Simulation summary

Pd5Zn6 in Immm by r2SCAN meta-GGA -> formation energy from the elements -0.5 eV per atom
SrCa₄CdSe₆ in C2/m, no. 12 by HSE06 hybrid DFT -> formation energy from the elements -1.9 eV per atom
CsLu7S11 in Cmce by vdW-DF2 -> formation energy from the elements -2.2 eV per atom
MgRhPtGa in F-43m by r2SCAN meta-GGA -> formation energy from the elements -0.8 eV per atom
Ca₂Tl₂N in P-3m1, no. 164 by r2SCAN meta-GGA -> formation energy from the elements -0.7 eV per atom
Cs₂V₅O₁₃ in I4mm, no. 107 by r2SCAN+U -> formation energy from the elements -2.4 eV per atom
CeHCl2 in P63/mmc by rVV10 -> formation energy from the elements -1.9 eV per atom
MgFeCo₂C in C2/m, no. 12 by r2SCAN meta-GGA -> formation energy from the elements 0.1 eV per atom
B7NAs6 in I-4m2 by r2SCAN meta-GGA -> formation energy from the elements 0.0 eV per atom
Cu₂HgGe₀.₄Sn₀.₆S₄ in I-42m, no. 121, random substitutional alloy by r2SCAN meta-GGA -> formation energy from the elements -0.4 eV per atom
ZrWTe₄ in P-1, no. 2 by r2SCAN+rVV10 -> formation energy from the elements -0.6 eV per atom
CaZnOS (calcium zinc oxysulfide) in Cmc2₁, no. 36 by DFT (PBEsol) -> formation energy from the elements -1.9 eV per atom
CrIr₃ in P6₃/mmc, no. 194 by DFT (PBEsol) -> formation energy from the elements -0.2 eV per atom
IrPtSn₂ in P-3m1, no. 164 by r2SCAN meta-GGA -> formation energy from the elements -0.4 eV per atom
Cr3C2 in Cmcm by r2SCAN meta-GGA -> formation energy from the elements 0.0 eV per atom [observed: Cr3C2 (orthorhombic, Pnma): formation enthalpy -87.8 kJ/mol (298 K)]
K₂OsO₂BrCl₃ in Fmm2, no. 42 by MS0 -> formation energy from the elements -1.3 eV per atom
BeSSe (Se content 24.6%) in F-43m, no. 216, random substitutional alloy by r2SCAN meta-GGA -> formation energy from the elements -1.1 eV per atom
Ba₂CuH₆ in I4/mmm, no. 139 by SevenNet-0 (machine-learned potential) -> formation energy from the elements -0.4 eV per atom
Ta₃VO₈ in I-42m, no. 121 by DFT (PBEsol) -> formation energy from the elements -2.5 eV per atom
Hf₂Co₂Ir₂InGa in P-4m2, no. 115 by r2SCAN meta-GGA -> formation energy from the elements -0.6 eV per atom
FeCo₃Ag in Cmcm, no. 63 by PET-OMat-S (machine-learned potential) -> formation energy from the elements 0.2 eV per atom
K3Tl2Br5 in I4/mmm by DFT (PBEsol) -> formation energy from the elements -1.5 eV per atom
CsAlP₂O₇ in P2₁/c, no. 14 by r2SCAN meta-GGA -> formation energy from the elements -2.7 eV per atom
Y3Zn3Sn2 in Cmcm by r2SCAN meta-GGA -> formation energy from the elements -0.6 eV per atom
ScNiAl in P6₃/mmc, no. 194 by DFT-LDA (remark: doubtful: it includes the strain energy of another functional's geometry) -> formation energy from the elements -0.6 eV per atom
Cs₂TlBiF₆ in Fm-3m, no. 225 by r2SCAN meta-GGA -> formation energy from the elements -2.6 eV per atom
EuAsO2I in P21/m by r2SCAN meta-GGA -> formation energy from the elements -1.9 eV per atom
P₄O₉ (tetraphosphorus nonaoxide) in P2₁/m, no. 11 by r2SCAN+rVV10 -> formation energy from the elements -2.1 eV per atom
La₄Cu₂N in C2/m, no. 12 by r2SCAN meta-GGA -> formation energy from the elements -0.5 eV per atom
YBO₂Se in Cmc2₁, no. 36 by r2SCAN meta-GGA -> formation energy from the elements -2.7 eV per atom
Sr₂MnO₄ in I4/mmm, no. 139 by r2SCAN+U -> formation energy from the elements -2.7 eV per atom
WMo3C4 in Pmm2 by HSE06 hybrid DFT -> formation energy from the elements -0.2 eV per atom